Computed values

Calculations on AuPdBa2 (No. 123) with DFT-r2SCAN yield an E_f of -0.66 eV atom⁻¹.
Calculations on a nearest-neighbor B_Si–Cl_C pair in 4H-SiC with DFT-HSE06 (remark: shallow levels aren't counted) yield an upper limit of the stable charge-state range of 2 e and a lower limit of the stable charge-state range of -1 e.
With r2SCAN with HSE06 band edges, we obtain for a Mg_Al center in κ-Al2O3 (site 4a at 0.18 0.66 0.01) (remark: further charges may be stable) a PL band width W(300 K) for electron capture by the 0 state of 0.82 eV.
Calculations on Al4AuFe3 (No. 123) with DFT-r2SCAN yield a magnetic moment at the Au site of -0.04 μ_B.
Calculations on Pr3As2S (No. 71) with DFT-r2SCAN yield a ρ_ph(300 K) along the best-conducting direction (r2SCAN, SOC-corrected where applicable) of 20.59 uOhm cm.
With r2SCAN+rVV10, we obtain for Ba6Hf5S16 (I4/mmm) (remark: has imaginary modes) a frequency of the most unstable phonon mode of -92 cm-1 and a high-frequency edge of the phonon DOS of 474 cm-1.
Calculations on CrMoN2 (P63/mmc) with DFT-r2SCAN yield a d ln M/d ln V of 1.72 and a bulk modulus B of 275 GPa.
Calculations on HfPt2Si (No. 63) with DFT-r2SCAN yield a calculated density of 15.59 g/cm3, an energy relative to the most stable decomposition products of 12 meV atom⁻¹, a cohesion energy of 6.69 eV atom⁻¹ and an electronic density of states at the Fermi level N(E_F) of 0.34 per eV per atom.
Calculations on Al2PtRu (No. 123) with DFT-r2SCAN yield a rigidity modulus of 105 GPa, a tensile modulus of 271 GPa, a negative ratio of transverse to axial strain of 0.29, a calculated density of 10.6 g/cm3, a bulk modulus B of 217 GPa and a universal anisotropy index (5G_V/G_R + K_V/K_R − 6) of 0.25.
With DFT-r2SCAN, we obtain for MnHf2 (No. 164) a DOS at the Fermi level (SOC included) of 0.40 per eV per atom and a cohesive energy with SOC of 5.01 eV atom⁻¹.
Calculations on hole transport in In4P6N12S (No. 8) with HSE06 with spin–orbit coupling yield a thermopower at 300 K for a doping level of 1e+18 cm⁻³ of 621 uV/K, a thermopower at 300 K for a doping level of 1e+19 cm⁻³ of 423 uV/K, a thermopower at 300 K for a doping level of 1e+20 cm⁻³ of 233 uV/K and a thermopower at 300 K for a doping level of 1e+21 cm⁻³ of 76 uV/K.
With DFT-r2SCAN, we obtain for AlPd5Zr (No. 123) a number of 4d electrons per zirconium atom in filled states of 2.8, a barycentre of the filled part of the Zr 4d band referenced to the Fermi energy of -3.02 eV, a number of 4d electrons per palladium atom in filled states of 9.3, a barycentre of the filled part of the Pd 4d band referenced to the Fermi energy of -3.17 eV, a number of 3p electrons per aluminum atom in filled states of 2.1 and a barycentre of the filled part of the Al 3p band referenced to the Fermi energy of -3.19 eV.
Calculations on AgPt2Mg8 (No. 44) with DFT-r2SCAN yield a zz component of the Ag electric-field-gradient tensor in its principal axis system of -4.13 ×10²¹ V/m² and a η_Q(Ag) of 0.59.
Calculations on Ti2SSeTe2 (No. 156) (-3.6% biaxial strain in the (0001) plane) with rVV10 yield an electronic density of states near the Fermi level (within about 0.2 eV) of 0.511 states/eV per atom, an energy relative to the unstrained structure of 23.00 meV atom⁻¹ and an avg. in-plane stress (+ = tension) of -4.251 GPa.
With DFT-r2SCAN, we obtain for NpPb2TeO8 (No. 14) a density-of-states mass of conduction electrons of 9.2 m_e, a N_c at 300 K of 7e+20 cm^-3, an energy separation to the next conduction band of the same spin of 0.00 eV, an energy separation to the opposite-spin conduction band minimum of 0.15 eV, a density of states effective mass of holes of 31 m_e and a VB effective density of states at 300 K of 4.2e+21 cm^-3.
With DFT-PBEsol, we obtain for Mg3Zn3Se5Te (P3m1) an elastic modulus C13 of 34.51 GPa, an elastic modulus C33 of 90.71 GPa, an elastic modulus C44 of 15.50 GPa, a ν_VRH of 0.339, an aggregate compressional wave velocity V_P of 4.223 km/s and a transverse sound velocity v_t of the polycrystalline aggregate of 2.085 km/s.
Calculations on SnMgF4 (No. 5) with r2SCAN+rVV10 yield a volume per atom of 13.7 Å^3/atom.
With r2SCAN+rVV10, we obtain for Mn2VTe5 (Cc) a theoretical bandgap energy of 0.00 eV.
Calculations on Sc2Ni3Zn (P63/mmc) with DFT-r2SCAN yield an E_f of -0.48 eV atom⁻¹.
Calculations on CeLi2Rb2Te4 (No. 12) with r2SCAN+rVV10 yield a volume per atom of 33.5 Å^3/atom.
With r2SCAN+rVV10, we obtain for Bi2Ag3GeTe6 (No. 12) a volume per atom of 27.7 Å^3/atom.
Calculations on a nearest-neighbor Al_Si–In_Si pair in Si with DFT-HSE06 (remark: shallow levels aren't counted) yield an upper limit of the stable charge-state range of 0 e and a lower limit of the stable charge-state range of -2 e.
With DFT-r2SCAN, we obtain for AlPd12Hf3 (No. 123) a C11 of 279 GPa, a C12 of 147 GPa, a C13 of 149 GPa, a C33 of 273 GPa, a C44 of 110 GPa and a C66 of 108 GPa.
Calculations on GaNb2Hf2 (No. 139) with DFT-PBEsol yield a lowest zone-center optical phonon frequency (negative if imaginary) of 81.72 cm-1, a ρ_ab (phonon-limited, 300 K) of 23.30 uOhm cm, a phonon-limited electrical resistivity ρ_c at 300 K of 75.49 uOhm cm, a λ_ep of 0.699 and an electronic MFP λ_e (T = 300 K) of 3.137 nm.
Calculations on Sc6Ru5Ir (Immm) with DFT-r2SCAN yield a real dielectric function ε_1(633 nm) of 5.0 and an Im(ε) at 633 nm of 7.8.
Calculations on a neutral Va_Al center (site 1 of 5) in Al9NiMo2 (No. 1) (36-atom cell) with r2SCAN+rVV10 yield an electronic density of states near the Fermi level (within about 0.4 eV) of 0.462 states/eV per atom.
With DFT-r2SCAN, we obtain for Sn3AlPt4Ca2 (No. 115) an average partial charge on calcium by Bader partitioning of 1.46 e, an average partial charge on platinum by Bader partitioning of -1.56 e, an average partial charge on aluminum by Bader partitioning of 1.75 e and an average partial charge on tin by Bader partitioning of 0.53 e.
Calculations on full-Heusler Co2FeGa (111) on α-GaGeTe (0001) with r2SCAN+rVV10 (remark: this method failed a lab check: work of separation) yield an ideal work of separation (W_sep) of 1.28 J m-2.
With r2SCAN+rVV10, we obtain for InSe (No. 12) (at 600 K) a median speed of heat-carrying phonons along the highest-κ direction of 1.5 km/s and a κ-weighted median phonon lifetime for transport along the most conductive direction of 10 ps.
Calculations on Ga5O8H (No. 186) with DFT-r2SCAN yield a B_0 of 195 GPa.
Calculations on an Al_Si center in GaLiSi2O6 clinopyroxene (No. 15) with r2SCAN with HSE06 band edges (remark: The perfect crystal gains by a distortion that a defect or a carrier set off in another calculation, so it is probably unstable at 0 K, and these numbers are for the undistorted form) yield a PL band width W(300 K) for electron capture by the 0 state of 0.80 eV.
With DFT-r2SCAN, we obtain for Sr3CuNb2O9 (C2/m) (remark: has imaginary modes; without LO-TO splitting) a highest optical phonon frequency at Γ of 841 cm-1.